Compound, Space group, System, Theory, Remark, Result
MgS2, Pa-3, -, r²SCANh, -, net magnetization 0.00 μ_B/atom
antifluorite Li6CoO4, -, -, r²SCAN+U, -, formation energy from the elements -1.90 eV per atom
YZr4N4, I4/m, -, r2SCAN, -, modulus of elasticity in shear 126 GPa; Young's modulus 313 GPa; Poisson ratio (ν) 0.24; ρ 6.71 g/cm³; bulk modulus −V(∂P/∂V) 198 GPa; universal anisotropy factor AU 0.07
Ca2Bi10O17, Cm, -, r²SCAN+rVV10, -, nearest-neighbour bond length d(Bi–O) 2.01 Å; nearest-neighbour bond length d(Ca–O) 2.34 Å
a-Bi20.7Hf8.6Ta6.4O64.3, -, -, r²SCAN+rVV10, a learned potential made the glass; this method failed its lab check; its conductivities tend to be low, Allen-Feldman thermal conductivity at 100 K 0.313 W m-1 K-1; Allen-Feldman thermal conductivity at 150 K 0.420 W m-1 K-1; Allen-Feldman thermal conductivity at 200 K 0.500 W m-1 K-1; Allen-Feldman thermal conductivity at 250 K 0.557 W m-1 K-1; Allen-Feldman thermal conductivity at 400 K 0.646 W m-1 K-1; Allen-Feldman thermal conductivity at 500 K 0.672 W m-1 K-1
AlF3, P4/nmm, "F vacancy, site 8j at 0.12 0.12 0.09", r²SCAN with HSE06 band edges, -, "ZPL (h⁺ capture at q = 0) 7.55 eV; dFC (hole capture, initial charge state 0) 2.52 eV; ⟨ħω⟩ (h⁺ capture, initial q = 0) 61 meV; lower bound on the Huang–Rhys factor S for hole capture in charge state 0 41.2; ΔEb (classical, nonradiative hole capture, q = 0) 2.51 eV; peak photon energy emitted if hole capture by the 0 charge state is radiative 5.03 eV"
Mg4VO5, I4/m, -, the RPA on the spins' coupling (on r²SCAN+U's orbitals), -, RPA ferromagnetic stabilization energy -37 meV per magnetic atom; exchange coupling J through a single anion (RPA) -18.7 meV
V3GaCN, P-3m1, -, r2SCAN, -, V 3d partial density of states at the Fermi level per eV per V atom 0.90; Ga 4s partial density of states at the Fermi level per eV per Ga atom 0.011; Ga 4p partial density of states at the Fermi level per eV per Ga atom 0.092; C 2p partial density of states at the Fermi level per eV per C atom 0.069; N 2p partial density of states at the Fermi level per eV per N atom 0.099
Zr5TiIr6, C2/m, -, r2SCAN, -, C11 309 GPa; C12 158 GPa; C13 138 GPa; C22 314 GPa; C23 196 GPa; C33 250 GPa
CdPt deposited on a-HfO2, -, -, r2SCAN, a learned potential made the glass; this method failed a lab check: effective work function on HfO₂, effective work function of the metal on the dielectric 4.223 eV
BaSr3In5Ga3Ge15, R3, (21-31) facet, r2SCAN, perhaps lowered by a distortion, surface formation energy 0.72 J/m²
MgCuAs, P4/nmm, p-type carriers, r²SCAN+SOC, "The undoped crystal's own electrons and holes change the coefficient by 10 μV/K or more up to 10¹⁹ per cm³ at 300 K, up to 10²⁰ at 600 K and up to 10²⁰ at 900 K, and the second set's often at heavier doping and lower temperature too. Those values hang on the gap, and on giving electrons and holes the same relaxation time. r2SCAN usually makes a gap too narrow. HSE06 gives these bands a gap of 0.16 eV", maximum power factor divided by relaxation time at 300 K 12 ×10¹⁰ W/(m K² s); maximum power factor divided by relaxation time at 600 K 30 ×10¹⁰ W/(m K² s); maximum power factor divided by relaxation time at 900 K 46 ×10¹⁰ W/(m K² s)
"a-Si–Y–O–N (23.5 at.% Si, 15.1 at.% Y, 44.8 at.% O and 16.6 at.% N)", -, -, r²SCAN+rVV10, a learned potential made the glass, harmonic heat capacity at 100 K 0.204 J/(g K); harmonic heat capacity at 150 K 0.320 J/(g K); harmonic heat capacity at 200 K 0.414 J/(g K); harmonic heat capacity at 250 K 0.491 J/(g K); harmonic heat capacity at 300 K 0.552 J/(g K); harmonic heat capacity at 400 K 0.642 J/(g K)
Sb4SeS2, R-3m, -, rVV10, -, cell volume per atom 28.1 Å³ per atom
YAl3O6, C2/c, -, r2SCAN, -, ρ 4.14 g/cm³; formation energy with respect to competing phases 42 meV atom⁻¹; atomization energy per atom 6.64 eV per atom
CaEu4O5, I4/m, -, r2SCAN, -, cell volume per atom 15.7 Å³ per atom
Ca2TaIr4Ge3, P-4m2, -, r2SCAN, -, unscreened free-carrier plasma energy ħω_p 2.72 eV; unscreened plasma energy (minimum over polarisation directions) 1.36 eV; lowest plasmon energy ħω_pl 17.48 eV; localized surface plasmon resonance quality factor −ε1/ε2 at 633 nm 0.06; solar absorptivity of the opaque material 51 %; light transmittance τv of a 10 nm layer 33 %
R-3m Ba3As2O8(01-12) on R-3m SrCN2(01-12), -, -, r²SCAN+rVV10 with HSE06 band edges, -, VBO (Ba3As2O8 relative to SrCN2) -1.67 eV; CBO (Ba3As2O8 relative to SrCN2) 0.20 eV
C16H12Cl2O2, P-1, -, r²SCAN+rVV10, -, effective mass of electrons 14.00 mₑ
YPS4, P-1, at 600 K, r²SCAN+rVV10, -, a-axis lattice thermal conductivity of a single 100 nm grain 1.4 W m-1 K-1; grain-interior phonon thermal conductivity parallel to b at 100 nm grain size 1.1 W m-1 K-1; intragranular κ_lat along the c axis (grain size 100 nm) 0.38 W m-1 K-1
La5As4Sb, R-3m, -, HSE06, -, calculated band gap 0.00 eV
La2RhAu3Zn4, P-4m2, -, r2SCAN, -, Au 5d orbital occupancy per atom 9.7; DOS-weighted average of E − EF over occupied Au 5d states -5.12 eV; Zn 3d orbital occupancy per atom 10; DOS-weighted average of E − EF over occupied Zn 3d states -7.47 eV
ThOSe, P4/nmm, Nb atom occupying a Th lattice site (Nb_{Th}), r²SCAN with HSE06 band edges, -, "ZPL position for electron capture by a center of charge +1 1.05 eV; dFC (electron capture, initial charge state +1) 0.74 eV; average phonon energy ⟨ħω⟩ for electron trapping at a defect of charge +1 24 meV; lower bound on the electron–phonon coupling strength (Huang–Rhys S) for electron capture at defect charge +1 30.6"
lautite (CuAsS), -, electron carriers, r²SCAN+SOC, "The undoped crystal's own electrons and holes change the coefficient by 10 μV/K or more up to 10¹⁹ per cm³ at 300 K, up to 10²⁰ at 600 K and up to 10²⁰ at 900 K, and the second set's often at heavier doping and lower temperature too. Those values hang on the overlap, and on giving electrons and holes the same relaxation time. r2SCAN can close a real gap. HSE06 gives these bands a gap of 0.57 eV", maximum power factor divided by relaxation time at 300 K 14 ×10¹⁰ W/(m K² s); maximum power factor divided by relaxation time at 600 K 36 ×10¹⁰ W/(m K² s); maximum power factor divided by relaxation time at 900 K 54 ×10¹⁰ W/(m K² s)
"largely disordered NiZr deposited on a-HfSiO4, with 2 O/nm² at the interface", -, -, r2SCAN, a learned potential made the glass; this method failed its lab check, effective work function of the metal on the dielectric 4.151 eV
Ag2GeTe3, Cmc2_1, -, r²SCAN+rVV10, -, nearest-neighbour bond length d(Ge–Te) 2.56 Å; nearest-neighbour bond length d(Ag–Te) 2.75 Å
BaSm2PtO5, P4/mbm, at 600 K, r2SCAN, -, "lattice contribution to the thermal conductivity 1.8 W m-1 K-1; phonon thermal conductivity of the isotopically pure crystal 1.8 W m-1 K-1; κL at 100 nm grain size 1.7 W m-1 K-1; lattice thermal diffusivity 0.69 mm²/s; CV 2.68 MJ/(m³ K); anharmonic linewidth/frequency (heat-capacity-weighted, %) 6.7"
KICl4, I4/mcm, -, r²SCAN+rVV10, -, nearest-neighbour bond length d(I–Cl) 2.52 Å; nearest-neighbour bond length d(K–Cl) 3.17 Å
pseudocubic Si3P4, P-43m, -, r2SCAN, -, principal EFG component Vzz at the Si site -0.186 ×10²¹ V/m²; asymmetry parameter of the electric field gradient at Si 0.00; principal EFG component Vzz at the P site -5.98 ×10²¹ V/m²; asymmetry parameter of the electric field gradient at P 0.00
spinel CdIn2Se4, Fd-3m, -, r²SCAN+rVV10, -, DOS effective mass md* of the conduction band 0.075 mₑ; conduction band effective density of states Nc at 300 K 5.2e+17 cm^-3; energy distance from the lowest conduction band to the next 0.77 eV; effective mass of a hole (m*h) 1.1 mₑ; valence band DOS mass 6.9 mₑ; valence band effective density of states Nv at 300 K 4.5e+20 cm^-3
La3Ni4Si2, C2/m, -, PBEsol, -, Debye temperature from elastic constants 246.6 K
Cs4AgAuBr2, I4/mmm, -, r²SCAN+rVV10 shifted to the HSE06 gap, -, zero-frequency electronic refractive index 1.97; optical permittivity ε_opt 3.86; refractive index at 589 nm 2.17; birefringence Δn at long wavelengths 0.037; double refraction for 589 nm light 0.025; lowest photon energy with direct absorption coefficient α_dir ≥ 1 μm⁻¹ 1.87 eV